First-principles data

With r2SCAN with HSE06's shift, we obtain for amorphous (In2O3)0.686(Ga2O3)0.219(ZnO)0.095 (remark: a learned potential made the glass) an index of refraction (n) for 633 nm light of 2.086.
Calculations on amorphous In70Zn13Hf10Sn7 oxide with r2SCAN with HSE06's shift (remark: a learned potential made the glass) yield an index of refraction (n) for 633 nm light of 2.115.
Calculations on amorphous Ga61Sn29Hf10 oxide with r2SCAN with HSE06's shift (remark: a learned potential made the glass) yield an index of refraction (n) for 633 nm light of 1.980.
With r2SCAN with HSE06's shift, we obtain for amorphous (ZnO)0.614(In2O3)0.205(SiO2)0.181 (remark: a learned potential made the glass) an index of refraction (n) for 633 nm light of 1.967.
With r2SCAN with HSE06's shift, we obtain for amorphous Si67C22N11 (at.%, 2.581 g/cc) (remark: a learned potential made the glass; this method failed a lab check: refractive index) an index of refraction (n) for 633 nm light of 3.478.
Calculations on amorphous (ZnO)0.451(Al2O3)0.22(SiO2)0.329 with r2SCAN with HSE06's shift (remark: a learned potential made the glass) yield an index of refraction (n) for 633 nm light of 1.687.
Calculations on amorphous Si71H24B5 (1.995 g/cc) with r2SCAN with HSE06's shift (remark: a learned potential made the glass; this method failed a lab check: refractive index) yield an index of refraction (n) for 633 nm light of 3.546.
With r2SCAN with HSE06's shift, we obtain for amorphous Si39H35C26 (1.929 g/cc) (remark: a learned potential made the glass; this method failed a lab check: refractive index) an index of refraction (n) for 633 nm light of 2.287.
With r2SCAN with HSE06's shift, we obtain for amorphous (SnO2)0.678(In2O3)0.111(SiO2)0.152(Ga2O3)0.058 (remark: a learned potential made the glass) an index of refraction (n) for 633 nm light of 1.979.
Calculations on amorphous C34Si34H32 (2.197 g/cc) with r2SCAN with HSE06's shift (remark: a learned potential made the glass; this method failed a lab check: refractive index) yield an index of refraction (n) for 633 nm light of 2.334.